First-principles data

With r2SCAN, we obtain for CsH3As4O12 (P1) a hole effective mass at 6 degrees from the crystallographic a direction of 6.2 m0 and a hole mass mh at 6 degrees from [01−1] of 39 m0.